Calculated properties

DFT (r2SCAN) gives orthorhombic Ca4AgZn3 in #25 a shear modulus of 15 GPa and a Young's modulus of 39 GPa.
r2SCAN+rVV10 gives orthorhombic GeAsSe in #52 a shear modulus of 17 GPa and a Young's modulus of 43 GPa.
r2SCAN+rVV10 predicts that cubic K3AsS3 in #198 has a shear modulus of 10.2 GPa, a Young's modulus of 26.1 GPa, a Poisson ratio of 0.28, a density of 2.39 g/cm³, a hydrostatic bulk modulus of 19.8 GPa and a universal anisotropy index of 0.00.
DFT (r2SCAN) gives orthorhombic Sc6PdPt5 in #65 a shear modulus of 43.2 GPa, a Young's modulus of 118 GPa, a Poisson ratio of 0.36, a density of 10.5 g/cm³, a hydrostatic bulk modulus of 144 GPa and a universal anisotropy index of 0.28.